Calculated properties

When Cs2AgU2S6 (C2/m) is calculated with r2SCAN+rVV10, the conduction-band effective mass along b is 3.2 m_0 and the effective mass of electrons along the crystallographic a axis is 4.6 m_0. We ran DFT-r2SCAN on AlBiO4 (Cmmm) and found that its lattice constant a is 6.465 angstrom, its lattice parameter b is 6.554 angstrom, its cell length c is 3.160 angstrom, its density ρ is 7.440 g/cm^3, its mean nearest-neighbour distance is 1.943 angstrom and its min. internuclear distance is 1.889 angstrom.